formula  symmetry  system  functional  remark  result
tetragonal Ga₂CuAsS₂  #119  -  r²SCAN + spin-orbit coupling  The undoped crystal's own electrons and holes change the coefficient by 10 μV/K or more up to 10¹⁹ per cm³ at 600 K and up to 10¹⁹ at 900 K, and the second set's often at heavier doping and lower temperature too. Those values, of which some even have their sign reversed, hang on the gap, and on giving electrons and holes the same relaxation time. r2SCAN usually makes a gap too narrow. HSE06 gives these bands a gap of 1.14 eV  undoped conductivity over relaxation time (a, 300 K) 0.00086 ×10¹⁸ per Ω m s; undoped conductivity over relaxation time (a, 600 K) 0.11 ×10¹⁸ per Ω m s; undoped conductivity over relaxation time (a, 900 K) 0.70 ×10¹⁸ per Ω m s; undoped conductivity over relaxation time (c, 300 K) 0.00067 ×10¹⁸ per Ω m s; undoped conductivity over relaxation time (c, 600 K) 0.087 ×10¹⁸ per Ω m s; undoped conductivity over relaxation time (c, 900 K) 0.53 ×10¹⁸ per Ω m s
rhombohedral Nb₇Zr  #166  -  r²SCAN  -  reflectance (450 nm) 56 %; reflectance (550 nm) 51 %; reflectance (633 nm) 55 %; reflectance (650 nm) 57 %
monoclinic Fr₂SiS₄  #12  -  r²SCAN+rVV10 shifted to the HSE06 gap  -  refractive index at 589 nm (along b) 1.95; refractive index at 589 nm (at 11° from c) 1.99; refractive index at 589 nm (at 22° from a) 2.22
Pb2UO2(PO4)2  P-1  -  r²SCAN  -  rms displacement at 298 K (Pb, a) 0.113 Å; rms displacement at 298 K (Pb, b) 0.116 Å; rms displacement at 298 K (Pb, c) 0.122 Å; rms displacement at 298 K (U, a) 0.073 Å; rms displacement at 298 K (U, b) 0.095 Å; rms displacement at 298 K (U, c) 0.084 Å
cubic Rh₃ZrB  #221  Au at the Rh position, substituted fraction x = 1/24  HSE  doubtful: it includes the strain energy of another functional's geometry  substitution energy 3.20 eV
hexagonal ZrHfCTe  #186  -  r²SCAN  -  mean interband ε2 from 800 to 2500 nm 30
orthorhombic NaH₂I  #59  -  r²SCAN+rVV10  -  calculated band gap 4.69 eV
tetragonal GaInZrSc  #99  -  r²SCAN  -  states at the Fermi level 0.70 per eV per atom